r2SCAN gives AuBi [Fm-3m, #225] a unit cell volume (8 atoms) of 203.8 Å³.
r2SCAN predicts that BiGaO3 [P4mm] has a unit cell volume of 64.10 Å³, a number of atoms in the cell of 5 and a volume per atom of 12.82 Å³.
LDA gives Sr2Ag3Al [Cm, #8] a unit cell volume (12 atoms) of 280.3 Å³.
r2SCAN+SOC gives Ti4GaSnN2 [P-6m2] a unit cell volume (8 atoms) of 108.6 Å³ and a volume per atom of 13.58 Å³.
SevenNet-l3i5 (machine-learned potential) gives Tl3Cu5O4 [C2, #5] (remark: doubtful: it relaxed to a cell whose proportions differ from the given one's by over 8%) a unit cell volume (24 atoms) of 440.2 Å³.
PBEsol predicts that Sb4O7 [P-1, #2] has a unit cell volume (Z = 2) of 317.6 Å³.
PBEsol predicts that HfZrAlN3 [P3m1, #156] has a unit cell volume (Z = 1) of 63.81 Å³.
r2SCAN predicts that PbThMo10Re2Se4S12 [P-1] has a unit cell volume of 577.5 Å³ and a number of atoms in the cell of 30.
PBEsol gives Zn2STe [P3m1] a unit cell volume of 93.54 Å³ and a number of atoms in the cell of 4.
PET-OMat-S (machine-learned potential) predicts that CaMgLa4Zn6 [I4/mmm, #139] has a unit cell volume (24 atoms) of 603.7 Å³.
HSE06 predicts that Sc5Hf3N8 [R-3m, #166] has a unit cell volume (hexagonal axes, 48 atoms) of 545.6 Å³.
PBEsol predicts that Ru2Pt [P-3m1, #164] has a unit cell volume of 41.81 Å³ and a number of atoms in the cell of 3.
r2SCAN gives WAl5 [P6322] a unit cell volume of 181.3 Å³ and a number of formula units Z of 2.
r2SCAN+rVV10+SOC predicts that InGa3S4 [P3m1, #156] has a unit cell volume of 181.1 Å³ and a number of formula units Z of 1.
r2SCAN gives SrTaF7 [P21/m, #11] a unit cell volume of 235.6 Å³, a number of atoms in the cell of 18 and a volume per atom of 13.09 Å³.
r2SCAN+rVV10 gives NiGa11Se30 [P1] a unit cell volume of 1047 Å³ and a number of atoms in the cell of 42.
r2SCAN+rVV10 gives Y2TiN [Immm, #71] a unit cell volume of 167.0 Å³ and a number of atoms in the cell of 8.
PBEsol gives LaLuTaNbO8 [P2] a unit cell volume of 151.7 Å³, a number of formula units Z of 1 and a volume per atom of 12.65 Å³.
WC gives In2O [Pn-3m, #224] a unit cell volume of 126.3 Å³ and a number of formula units Z of 2.
r2SCAN predicts that Sc2Al3B3N8 [Pm, #6] has a unit cell volume of 152.0 Å³ and a number of atoms in the cell of 16.
HSE06 predicts that Al8SbP7 [P3m1] has a unit cell volume of 343.5 Å³ and a number of formula units Z of 1.
PET-OMAD-S (machine-learned potential) gives CdSiN2 [P3m1, #156] a unit cell volume of 48.13 Å³, a number of atoms in the cell of 4 and a volume per atom of 12.03 Å³.
r2SCAN+rVV10 predicts that CuAlP2S6 [R3] has a unit cell volume (hexagonal axes) of 593.4 Å³ and a number of formula units Z of 3.
r2SCAN+U+rVV10 gives FeAsO4 [C2221, #20] a unit cell volume of 355.4 Å³, a number of atoms in the cell of 24 and a volume per atom of 14.81 Å³.
MS-PBEl predicts that InAg6Ga [P4/mmm] has a unit cell volume of 140.1 Å³ and a number of formula units Z of 1.
PET-OMat-S (machine-learned potential) gives LaNiZnGa [R3m, #160] a unit cell volume (hexagonal axes, 12 atoms) of 239.5 Å³.
PBE gives Sn5Sb [Cm, #8] a unit cell volume (Z = 2) of 344.5 Å³.
MS-B86bl gives BaPdCuSi [R3m, #160] a unit cell volume (hexagonal axes) of 267.2 Å³ and a number of formula units Z of 3.
PBEsol predicts that Ti2Si3Ge [C2, #5] has a unit cell volume of 171.1 Å³ and a number of atoms in the cell of 12.
r2SCAN+rVV10 gives NaCuO [I4/mmm] a unit cell volume of 351.4 Å³, a number of atoms in the cell of 24 and a volume per atom of 14.64 Å³.
PBEsol+D3(BJ) predicts that Lu3Te2SeH3 [R32, #155] has a unit cell volume (hexagonal axes) of 433.2 Å³ and a number of formula units Z of 3.
r2SCAN predicts that ScMo2C2H [Imm2, #44] has a unit cell volume of 133.6 Å³ and a number of formula units Z of 2.